{"compound": "LiV2O5", "space_group": "Pmn2_1", "method": "r²SCAN+U", "shear modulus [GPa]": 31, "elastic modulus (E) [GPa]": 79}
{"compound": "MoCu2Se4", "space_group": "P-42m, no. 111", "system": "samarium-on-copper substitution", "method": "r²SCAN+rVV10 with HSE06 band edges", "remark": "further charges may be stable", "emission bandwidth at 300 K for electron capture by a center of charge +2 [eV]": 0.25}
{"compound": "CaRuSb2Te6", "space_group": "P2/m", "method": "DFT (r2SCAN)", "V/N [Å³ per atom]": 32.0}
{"compound": "Ti4C3N", "space_group": "R-3m", "method": "DFT (r2SCAN)", "ρ_ph(300 K) along the best-conducting direction (r2SCAN, SOC-corrected where applicable) [μΩ cm]": 11.97}
{"compound": "InAs/Al0.375Ga0.625As0.1875Sb0.8125 on InAs(001)", "method": "HSE06 with spin–orbit coupling", "CBO (Al0.375Ga0.625As0.1875Sb0.8125 relative to InAs) [eV]": 1.07, "VBO (InAs relative to Al0.375Ga0.625As0.1875Sb0.8125) [eV]": -0.385, "calculated bandgap of InAs [eV]": 0.300, "calculated bandgap of Al0.375Ga0.625As0.1875Sb0.8125 [eV]": 0.981}
{"compound": "Zr4NiIr", "space_group": "I422", "method": "DFT (r2SCAN)", "C_abs/V of a small sphere in water (400–700 nm) [μm²/μm³]": 15, "C_abs/V of a small sphere in water (700–1350 nm) [μm²/μm³]": 4.3}
{"compound": "As2S2Se", "system": "Pb_As (site 2 of 2) in a sheet, on 1 of 8 sublattice sites", "method": "hybrid DFT (HSE06)", "calculated widest DOS gap near the Fermi level E_F [eV]": 2.785, "calculated energy of the lowest unoccupied state relative to the highest occupied state [eV]": 0.000}
{"compound": "CsLu7Se11", "space_group": "Cmce", "method": "revPBE", "calculated minimum direct band gap [eV]": 1.78}
{"compound": "CdZnS2", "space_group": "P-4m2", "system": "N_S", "method": "r²SCAN with HSE06 band edges", "number of singly occupied orbitals in the 0 charge state": 1, "number of singly occupied orbitals in the -1 charge state": 0.00}
{"compound": "V2NiPd6", "space_group": "Fmmm", "method": "DFT (r2SCAN)", "C11 [GPa]": 243, "C12 [GPa]": 149, "C13 [GPa]": 154, "C22 [GPa]": 249, "C23 [GPa]": 145, "C33 [GPa]": 251}
{"compound": "GaCrSbO6", "space_group": "P4_2nm", "method": "r²SCAN+U", "magnetization M [μ_B/atom]": 0.00}
{"compound": "Hf6C5O", "space_group": "C2/m", "method": "DFT (r2SCAN)", "Re ε_r at 633 nm wavelength": 3.1, "ε_2 at 633 nm": 6.7}
{"compound": "AlxGa1−xN (x = 0.75)–GaN heterointerface, coherently strained to (0001)-oriented GaN", "method": "HSE06 with spin–orbit coupling", "CBO (GaN relative to Al0.75Ga0.25N) [eV]": -0.906, "calculated bandgap of Al0.75Ga0.25N [eV]": 4.544, "calculated bandgap of GaN [eV]": 3.223}
{"compound": "barium chromate(V) (Ba3Cr2O8)", "space_group": "R-3m", "method": "r²SCAN+D4", "spin moment per Cr atom [μB]": 0.74}
{"compound": "C12H14N2O", "space_group": "P2_1", "method": "r²SCAN+rVV10", "energy above the convex hull [meV per atom]": 169, "crystal binding energy relative to isolated atoms [eV per atom]": 4.86, "crystal density [g cm⁻³]": 1.29}
{"compound": "Ga5AlP4Sb2", "space_group": "Pmm2", "method": "MACE-MPA-0 (machine-learned potential)", "remark": "without LO-TO splitting", "highest-frequency Γ mode without LO–TO splitting [cm^-1]": 393}
{"compound": "C14H16MnN2O6", "space_group": "P21/c", "method": "r²SCAN+rVV10", "electron effective mass in a direction tilted 3 degrees from the a axis [mₑ]": 2.3, "electron effective mass at 3° from c* [mₑ]": 17, "electron effective mass along the b axis [mₑ]": 18}
{"compound": "SrMnHfN3", "space_group": "P2_1/m", "method": "DFT (r2SCAN)", "magnetization M [μ_B/atom]": 0.00}
{"compound": "LiCu3Mn5O12", "space_group": "I212121", "method": "r²SCAN+U", "shear modulus [GPa]": 58, "elastic modulus (E) [GPa]": 156}
{"compound": "YSc3O6", "space_group": "Ia-3", "system": "holes", "method": "HSE06 with spin–orbit coupling", "absolute Seebeck coefficient S(T = 600 K) at doping level N = 1e+18 cm⁻³ [μV/K]": 784, "absolute Seebeck coefficient S(T = 600 K) at doping level N = 1e+19 cm⁻³ [μV/K]": 586, "absolute Seebeck coefficient S(T = 600 K) at doping level N = 1e+20 cm⁻³ [μV/K]": 387, "absolute Seebeck coefficient S(T = 600 K) at doping level N = 1e+21 cm⁻³ [μV/K]": 188}
{"compound": "LaY2ScSe6", "space_group": "R3", "system": "at 600 K", "method": "r²SCAN+rVV10", "frequency at 50% cumulative lattice thermal conductivity for 100 nm grains [cm^-1]": 33, "frequency at 90% cumulative lattice thermal conductivity for 100 nm grains [cm^-1]": 129}
{"compound": "YbCuGe", "space_group": "P6_3/mmc", "method": "DFT (r2SCAN)", "unscreened plasma frequency [eV]": 3.05, "rms electron group velocity at E_F [×10⁵ m/s]": 1.88, "λ × ρ_0 [×10⁻¹⁶ Ω m²]": 14.2, "minimum plasma frequency [eV]": 2.05, "max. plasma freq. [eV]": 3.44, "ρ × λ (best axis) [×10⁻¹⁶ Ω m²]": 13.2}
{"compound": "MnP2O8", "space_group": "C2/c", "system": "600 K", "method": "r²SCAN+U", "frequency at 50% cumulative lattice thermal conductivity for 100 nm grains [cm^-1]": 98, "frequency at 90% cumulative lattice thermal conductivity for 100 nm grains [cm^-1]": 335}
{"compound": "K4Cu4OCl10", "space_group": "C2/c", "method": "r²SCAN shifted to the HSE06 gap", "RI (long-wavelength limit)": 1.73, "clamped-ion dielectric permittivity ε(∞)": 3.00, "n at 589 nm": 1.79, "long-wavelength refractive-index anisotropy": 0.017, "birefringence (λ = 589 nm)": 0.026, "reciprocal dispersive power": 13}